With GGA-PBEsol, we obtain for Ni₄Zn₅ (space group I4/mmm, #139) a formation energy of -0.18 eV/atom.

With GGA-PBEsol, we obtain for V₂GaB₂ (space group Cmmm, #65) a formation energy of -0.57 eV/atom.

Calculations on Sr2MgPt4Sb3 (space group P-4m2) with r²SCAN yield a formation energy of -0.91 eV/atom.

With GGA-PBEsol, we obtain for MgScAu2 (space group P4/mmm) a formation energy of -0.73 eV/atom.